First-principles data

Calculations on Cs2MgCl4 (I4/mmm) with r²SCAN+U, scaled to measurement yield a Mn²⁺ luminescence energy from r2SCAN+U of 2.08 eV.
With r²SCAN+U, scaled to measurement, we obtain for lithium calcium orthophosphate (LiCaPO4) (I-4) a Mn²⁺ luminescence energy from r2SCAN+U of 2.14 eV.